{"compound": "orthorhombic Rh4GaSb", "space_group": "Cmcm, no. 63", "method": "r2SCAN meta-GGA", "interband ε2 (0.5 eV)": 58, "interband ε2 (0.75 eV)": 50, "interband ε2 (1 eV)": 38, "interband ε2 (1.25 eV)": 41, "interband ε2 (1.5 eV)": 41, "interband ε2 (2 eV)": 33}
{"compound": "CsRbFeF6", "space_group": "I-4m2", "method": "HSE06 hybrid DFT", "sizes of the largest moments within atomic spheres (Fe) [μB]": 3.26}
{"compound": "monoclinic Mg2Ga", "space_group": "C2/m, no. 12", "method": "SevenNet-0 (machine-learned potential)", "energy of formation [eV per atom]": -0.07, "expt.": "Mg2Ga (P-62c): formation enthalpy -35.1 kJ/mol (referred to solid Mg and solid Ga)"}
{"compound": "trigonal In4Ga2Se5S", "space_group": "P3m1, no. 156", "system": "pressurized to 6 GPa", "method": "MS-B86bl", "hole mass (harmonic mean over directions) [m_e]": 0.232}
{"compound": "cubic Nb3Ru", "space_group": "Pm-3n, no. 223", "system": "uniaxial strain ε = +0.5% along [111]", "method": "DFT (PBEsol)", "density of states within about 0.2 eV of the Fermi level [states/eV per atom]": 0.726, "energy relative to the unstrained cell [meV/atom]": 0.210, "uniaxial stress, positive in tension [GPa]": 0.806}
{"compound": "orthorhombic La3Zn2Sn2", "space_group": "Immm, no. 71", "method": "MACE-MPA-0 (machine-learned potential)", "volume [Å³ per atom]": 28.8}
{"compound": "TaO2(NO3)", "space_group": "P-1", "method": "r2SCAN+rVV10", "energy of formation [eV per atom]": -1.64}
{"compound": "rhombohedral BaGa2As2O7", "space_group": "R32, no. 155", "method": "r2SCAN meta-GGA", "largest longitudinal e [C/m²]": 0.22, "largest longitudinal d [pC/N]": 3.6, "largest shear d [pC/N]": 7.2, "size of hydrostatic d [pC/N]": 0.0, "largest longitudinal g [mV m/N]": 33.4, "largest thickness coupling k2 [%]": 0.4}
{"compound": "monoclinic WNi2Pt2", "space_group": "C2/m, no. 12", "method": "PET-OMat-S (machine-learned potential)", "shear modulus (Hill average) [GPa]": 93.66, "Young's modulus (Hill average) [GPa]": 249.1, "highest zone-centre vibration of the computed cell [cm⁻¹]": 214.1, "energy of mixing from WNi4 and WPt4 in the I4/m structure [meV/atom]": -31.36, "Poisson's ratio (Hill average)": 0.330, "longitudinal speed of sound in a polycrystal [km/s]": 4.691}
{"compound": "MgMn2SSe2", "space_group": "Imm2", "method": "DFT (PBEsol)", "remark": "not the ground state", "mean electron mass [electron masses]": 2.45}
{"compound": "Sr3Pt4Ga4", "space_group": "Immm", "method": "r2SCAN meta-GGA", "width of hyperbolic range [eV]": 0.00, "mean interband ε2 from 800 to 2500 nm": 30}
{"compound": "monoclinic AgZn3(CO3)4", "space_group": "C2, no. 5", "method": "r2SCAN meta-GGA", "mean electron mass [electron masses]": 6.70}
{"compound": "Ca3W2N6", "space_group": "I4/mmm", "method": "r2SCAN + SOC", "remark": "The undoped crystal's own electrons and holes change the coefficient by 10 μV/K or more up to 10²¹ per cm³ at 300 K, up to 10²¹ at 600 K and up to 10²¹ at 900 K, and the second set's often at heavier doping and lower temperature too. Those values hang on the overlap, and on giving electrons and holes the same relaxation time. r2SCAN can close a real gap. HSE06 gives these bands no gap", "undoped conductivity over relaxation time (a, 300 K) [×10¹⁸ per Ω m s]": 150, "undoped conductivity over relaxation time (a, 600 K) [×10¹⁸ per Ω m s]": 150, "undoped conductivity over relaxation time (a, 900 K) [×10¹⁸ per Ω m s]": 150, "undoped conductivity over relaxation time (c, 300 K) [×10¹⁸ per Ω m s]": 0.044, "undoped conductivity over relaxation time (c, 600 K) [×10¹⁸ per Ω m s]": 0.045, "undoped conductivity over relaxation time (c, 900 K) [×10¹⁸ per Ω m s]": 0.048}
{"compound": "rhombohedral BaSn3As3", "space_group": "R-3, no. 148", "method": "r2SCAN+rVV10", "energy of formation [eV per atom]": -0.42}
{"compound": "cubic ordered Cd0.75Hg0.25Se", "space_group": "P-43m, no. 215", "method": "PBEsol+D3(BJ)", "volume [Å³ per atom]": 27.3}
{"compound": "tetragonal SrNbRuAs2", "space_group": "I-4m2, no. 119", "method": "r2SCAN meta-GGA", "electrons per atom (filled shells, Nb 4d)": 4.3, "band centre from the Fermi level (filled shells, Nb 4d) [eV]": -2.98, "electrons per atom (filled shells, Ru 4d)": 7.4, "band centre from the Fermi level (filled shells, Ru 4d) [eV]": -2.59, "electrons per atom (filled shells, As 4s)": 1.6, "band centre from the Fermi level (filled shells, As 4s) [eV]": -11.78}